Simulation summary

Crystal	Symmetry	System	Method	Remark	Result
MoCoGa	F-43m	-	r2SCAN+rVV10	-	mass density 8.65 g/cm^3; signed distance to the hull of all other phases (positive above) 105 meV/atom; energy of cohesion 4.75 eV/atom
Fr2BaSrF6	Fm-3m	(111) plane strained biaxially by +1%	HSE06	-	calculated energy band gap 7.39 eV
AsTeSe	C2/m	-	HSE06	-	calculated minimum direct band gap 0.65 eV; calculated band gap with SOC 0.42 eV; calculated SOC-corrected minimum direct gap 0.42 eV
Sr3Tm2UP6	C2/m	-	r2SCAN+rVV10	4f levels left out	formation energy relative to the convex hull 33 meV/atom; mass density 5.73 g/cm^3; ΔE_f with SOC -1.460 eV/atom
SnGeSeTe	P21/m	+2% uniaxial strain along [010]	DD-PBE0	doubtful: the step to a band edge, which was taken from another method's bands, may not hold here	calculated minimum direct band gap 0.676 eV
Fm-3m Cu(110) on Pm-3m SrMg(110)	-	-	r2SCAN+rVV10	-	work of separation (WoS) 2.28 J/m2; shortest distance across the interface 2.60 Å; contact potential difference Φ(Cu) − Φ(SrMg) 1.55 eV
NbMoO4	I-4m2	neutral niobium-on-molybdenum antisite (NbMo), 30-atom cell, μ_i = μ_i(pure element)	HSE06	doubtful: it includes the strain energy of another functional's geometry	E_f -3.56 eV
Ba2ScPuS6	P21/c	-	r2SCAN+rVV10	-	conduction-band effective mass 9.00 m₀
CaMnBr4Cl2	C2	-	LDA+U	-	highest spin moment of any atom 3.496 Bohr magnetons
NaLi2Mn4N3S	P4mm	(001) face	r2SCAN	-	γ_surf 0.35 J/m2
BiZnF6	R-3	-	r2SCAN	-	imaginary dielectric function ε_2 (interband only) at 0.5 eV 0.00; imaginary dielectric function ε_2 (interband only) at 0.75 eV 0.00; imaginary dielectric function ε_2 (interband only) at 1 eV 0.00; imaginary dielectric function ε_2 (interband only) at 1.25 eV 0.00; imaginary dielectric function ε_2 (interband only) at 1.5 eV 0.00; imaginary dielectric function ε_2 (interband only) at 2 eV 2.0
La2CuAsS5	Ima2	in the unit cell of La2CuSbS5	HSE06	-	calculated minimum direct band gap 2.499 eV
Rb2AuBr	Cmcm	-	PBEsol	-	formation enthalpy -1.00 eV/atom
CaMg2N2	P-3m1	-	DD-RSH-CAM	-	calculated smallest vertical gap relative to the band gap E_g, both from DD-RSH-CAM 0.00 eV
Sc3Co4As4	Immm	-	r2SCAN	-	calculated energy band gap 0.00 eV
Lu2WO6	P2/c	-	r2SCAN	-	bulk modulus divided by modulus of rigidity 2.10; longitudinal speed of sound 5.49 km s⁻¹; speed of sound (transverse waves) 2.96 km s⁻¹; average sound speed v_avg 3.30 km s⁻¹; Debye temperature θ_D 431 K; κ_min 1.2 W/m·K
TmRh3B	Pm-3m	-	r2SCAN	-	C11 384 GPa; C12 110 GPa; C44 78.1 GPa
Ti3Si	Cmcm	-	r2SCAN	-	bulk modulus K 138 GPa
Y4SiAsS2	P2/m	-	r2SCAN	-	mean Bader basin volume V_Bader of Y 15.6 Å^3; mean Bader basin volume V_Bader of Si 32.9 Å^3; mean Bader basin volume V_Bader of As 32.4 Å^3; mean Bader basin volume V_Bader of S 29.0 Å^3
NaCrTi2O6	C2/c	-	r2SCAN+U	-	formation energy relative to the convex hull 43 meV/atom; mass density 3.59 g/cm^3
MgB4	Pnma	(100) face, outermost layer MgB, subsurface 2 B	r2SCAN	-	outward relaxation of surface B atoms relative to the slab center -0.43 Å; outward relaxation of surface Mg atoms relative to the slab center -0.51 Å
Co7H	R-3m	-	PBEsol+DMFT at 600 K with a fixed double counting	-	magnetic-ion share of the DMFT DOS at the gap edge where that share is smaller (0 if gapless or if a wide band sets the gap) 0.00 %
BaZrO3	R-3	-	r2SCAN	-	EFG tensor eigenvalue V_zz for Ba 1.99 ×10²¹ V/m²; EFG asymmetry parameter η at the Ba site 0.00; magnitude of C_Q(Ba) 11.4 MHz; max. NQR freq. (Ba) 5.68 MHz; EFG tensor eigenvalue V_zz for Zr -1.59 ×10²¹ V/m²; EFG asymmetry parameter η at the Zr site 0.00
C15H15F3N2O2S	P-1	-	r2SCAN+rVV10	-	density of states effective mass for electrons 4.3 m₀; CB effective density of states at 300 K 2.3e+20 cm^-3; energy distance from the lowest conduction band to the next 0.05 eV; hole eff. mass 16 m₀; valence-band density-of-states effective mass 10 m₀; hole effective density of states (Nv) at 300 K 7.9e+20 cm^-3